Simulation summary

Sulfur-site nitrogen (N_S) in orthorhombic Er2HfS5 [Pnma, #62] (site 8d at 0.1 0.04 0.66, in the growth that favours it most) was studied in r²SCAN with HSE06 band edges, where its formation energy with Fermi level in mid gap equals 1.73 eV.

Within r2SCAN, Mg2CuGa2 [C2/m] is found to have a width of hyperbolic range of 0.00 eV and a mean interband ε2 from 800 to 2500 nm of 40.

Mo3ZrS6Te2 [Imm2] was studied in HSE06+D3(BJ) (remark: doubtful: it includes the strain energy of another functional's geometry), where its formation energy equals -0.94 eV per atom.

Within r2SCAN, orthorhombic Ba3In5 [Cmcm, #63] is found to have a formation energy of -0.63 eV per atom.

Within r²SCAN+rVV10, hexagonal CrSe2 [P63/mmc, #194] (at 300 K) is found to have a lattice thermal conductivity within one 100 nm grain (a) of 18 W/(m K), a lattice thermal conductivity within one 100 nm grain (b) of 18 W/(m K) and a lattice thermal conductivity within one 100 nm grain (c) of 1.2 W/(m K).

Pr at the Cu position in Cu₆TaNbSe₈ [F-43m, no. 216] was studied in HSE06 (remark: further charges may be stable; 4f levels left out), where its transition level above valence band (+2/+1) equals 0.60 eV, its transition level below conduction band (+2/+1) equals 1.70 eV, its transition level above valence band (+1/0) equals 1.61 eV and its transition level below conduction band (+1/0) equals 0.69 eV.

Within r²SCAN with HSE06 band edges, an antimony-on-sodium antisite (Sb_Na) in cubic Na3SbO3 [I-43m, #217] (in the growth that favours it most) is found to have a formation energy with Fermi level in mid gap of 2.28 eV.

Within r2SCAN, monoclinic Ca3AgZn [P21/m, #11] is found to have a volume of 29.2 Å³ per atom.

monoclinic InGaAl2O6 [C2/c, #15] was studied in r2SCAN, where its lattice thermal conductivity along a at 300 K by the Boltzmann equation in r2SCAN equals 5.82 W/(m K), its lattice thermal conductivity along b at 300 K by the Boltzmann equation in r2SCAN equals 5.42 W/(m K), its lattice thermal conductivity along c at 300 K by the Boltzmann equation in r2SCAN equals 7.47 W/(m K), its free path beyond which half of the heat is carried at 300 K by the Boltzmann equation in r2SCAN equals 48.5 nm, its mean lattice thermal conductivity with one isotope of each element at 300 K by the Boltzmann equation in r2SCAN equals 6.33 W/(m K) and its share of the heat-carrying phonons' scattering that is by four-phonon collisions at 300 K by the Boltzmann equation in r2SCAN equals 5.7 %.

cubic Rh2AgGe [Fm-3m, #225] was studied in r2SCAN, where its volume equals 14.5 Å³ per atom.

Within r²SCAN+rVV10, Mg(10-11) [P63/mmc]/ScPO4(100) [I41/amd] is found to have a shortest distance across of 1.98 Å and an interface dipole of 0.127 eV.

trigonal Ta4MoS8 [P-3m1, #164] was studied in r²SCAN+rVV10, where its mean Bader basin volume (Ta) equals 12.8 Å³, its mean Bader basin volume (Mo) equals 13.8 Å³ and its mean Bader basin volume (S) equals 21.1 Å³.

BiRe2O6 [C2/c] was studied in r2SCAN (remark: metallic, and in good metals electrons carry most of the heat), where its electronic thermal conductivity by Wiedemann Franz at 300 K (PBEsol) equals 19 W/(m K), its bulk over shear modulus equals 1.71, its longitudinal sound speed equals 5.31 km/s, its transverse sound speed equals 3.04 km/s, its mean sound speed equals 3.38 km/s, its Debye temperature equals 437 K and its minimum lattice thermal conductivity equals 1.2 W/(m K).

Within HSE06, orthorhombic CuPaSe3 [Cmcm, #63] is found to have a theoretical least direct gap of 0.70 eV, a theoretical band gap with spin-orbit coupling of 0.36 eV and a theoretical least direct gap with spin-orbit coupling of 0.49 eV.

Within r2SCAN, hexagonal Sc10Ge3Si3 [P-62m, #189] is found to have a shear modulus of 75.0 GPa, a Young's modulus of 177 GPa, a Poisson ratio of 0.18, a density of 3.93 g/cm³, a hydrostatic bulk modulus of 90.5 GPa and a universal anisotropy index of 0.09.

hexagonal TiMnC [P-62m, #189] was studied in r2SCAN, where its reflectance (450 nm) equals 53 %, its reflectance (550 nm) equals 58 %, its reflectance (633 nm) equals 55 % and its reflectance (650 nm) equals 54 %.